crystal & space group & case & functional & remark & result \\
\hline
orthorhombic TlYZn2 & Cmcm & - & PET-OMAD-S (machine-learned potential) & - & average volume per atom 20 Å^3/atom \\
monoclinic Mg5Pd6Sc & P2/m & - & DFT-r2SCAN & - & imaginary part of the interband dielectric function at 3 eV 8.4; imaginary part of the interband dielectric function at 5 eV 5.1 \\
fergusonite LuNbO4 & C2/c & -2% uniaxial strain along [010] & DFT-r2SCAN & - & calculated minimum direct energy gap 4.189 eV \\
hexagonal AuC2Hf4Sb & P-6m2 & - & DFT-r2SCAN & - & Vzz(Sb) -23.2 ×10²¹ V/m²; Sb-site field-gradient asymmetry parameter 0.00; size of the Sb NMR quadrupolar coupling CQ 305 MHz; highest-frequency Sb NQR line 91.5 MHz \\
Ti3AlC & Pm-3m & +2.4% biaxial strain in the (001) plane & WC & - & lowest zone-centre optic mode frequency (negative when imaginary) 217.9 cm⁻¹ \\
NaAs4N3O6 & P6/mmm & - & HSE06+BSE & - & exciton binding energy (lowest direct state) 1.252 eV; R(589 nm) 11.46 %; real refractive index (589 nm) 2.023 \\
Ni4IrCu4 & I4/mmm & - & DFT-r2SCAN & - & ⟨μ_spin(Ni)⟩ including induced moments 0.50 Bohr magnetons; ⟨μ_spin(Ir)⟩ including induced moments 0.60 Bohr magnetons \\
orthorhombic S2Sc3Si & Immm & (001)-oriented surface, terminated by ScS over ScSi & DFT-r2SCAN & - & surface energy γ 1.1 J m⁻² \\
tetragonal ordered AlSb0.5P0.5 & I-42d & under 2 GPa & DFT-HSE06 & - & average volume per atom 25 Å^3/atom \\
monoclinic C2H5ClN4 & P21/c & - & r²SCAN+rVV10 & - & hole effective mass along the b axis 2.3 m_0; mh* at 19° from [101] 6.6 m_0 \\
monoclinic F8Sn2W & C2/m & - & r²SCAN+U+rVV10 & has imaginary modes & largest imaginary phonon frequency -531 cm⁻¹; highest phonon frequency ω_max 614 cm⁻¹ \\
tetragonal CdF4In2 & I4/mmm & (001) biaxial strain, ε = +2.4% & DFT (LDA) & - & lowest zone-centre optic mode frequency (negative when imaginary) 61.04 cm⁻¹ \\
orthorhombic IrPtZr2 & Pmc21 & - & DFT-r2SCAN & - & G-modulus 47.2 GPa; E 130 GPa; Poisson's ratio 0.38; density 12.6 g/cc; bulk modulus of elasticity 172 GPa; universal anisotropy 0.85 \\
rhombohedral zinc orthotellurate & R3 & - & r²SCAN shifted to the HSE06 gap & - & photon energy hν at the 1 per micron onset of direct absorption 3.94 eV; calculated energy difference ΔE (absorption onset minus band gap) 0.69 eV; photon energy hν at the 10 per micron onset of direct absorption 4.66 eV; direct absorption coefficient at 589 nm 0.00 per μm; ideal solar cell efficiency η (thickness L = 0.5 μm, direct absorption) 0.5 % \\
tetragonal HfIr5Sn4 & P4/mmm & lattice parameters set to HfIr5Al4 values & DFT-r2SCAN & - & avg. NN distance rNN 2.636 Å; average of the 8 shortest interatomic distances from the Sn site 2.633 Å \\
junction between InAs0.375P0.4375Sb0.1875 and gallium antimonide, coherently strained to (001)-oriented GaSb & - & - & HSE06 + spin-orbit coupling & - & conduction band discontinuity ΔEc (positive if higher in GaSb) 0.652 eV; valence band discontinuity ΔEv (positive if higher in InAs0.375P0.4375Sb0.1875) -0.515 eV; calculated bandgap of InAs0.375P0.4375Sb0.1875 0.452 eV; calculated bandgap of GaSb 0.589 eV \\
LiHg2TlS4 & I-42m & - & DFT-HSE06 & - & calculated electronic band gap 1.3 eV \\
Si2S3 & R-3m & - & DFT (LDA) & - & lowest zone-centre optic mode frequency (negative when imaginary) 119.9 cm⁻¹ \\
trigonal praseodymium oxyselenide & P-3m1 & free holes & DFT-HSE06 & - & Seebeck coefficient (1e+18 cm⁻³ doping, 600 K) 661 μV K⁻¹; Seebeck coefficient (1e+19 cm⁻³ doping, 600 K) 463 μV K⁻¹; Seebeck coefficient (1e+20 cm⁻³ doping, 600 K) 268 μV K⁻¹; Seebeck coefficient (1e+21 cm⁻³ doping, 600 K) 92 μV K⁻¹ \\
tetragonal Ba8HP5 & I-4 & - & r²SCAN+rVV10 & - & E_form -1.2 eV/atom \\
tetragonal AsMnPd4Pt & P4/mmm & - & DFT-r2SCAN & - & E_form -0.5 eV/atom \\
RbHS & I4/m & on the lattice of CsHS & DFT-r2SCAN & - & lowest zone-centre optic mode frequency (negative when imaginary) 26.91 cm⁻¹; mean electronic dielectric constant ε∞ 2.860; n∞ (orientational average) 1.691; birefringence Δn (ne − no) -0.023 \\
Ba4AlSi3 & Pmm2 & - & DFT-r2SCAN & metallic, and in good metals electrons carry most of the heat & ratio of bulk to shear moduli (K/G) 1.57; longitudinal sound velocity vL 3.74 km/s; transverse wave speed cT 2.19 km/s; vm 2.43 km/s; Debye temperature TD 225 K; minimal lattice thermal conductivity (k_min) 0.44 W/(m K) \\
orthorhombic AlBO4Sr & Pccn & - & DFT-r2SCAN & - & E_form -3.1 eV/atom \\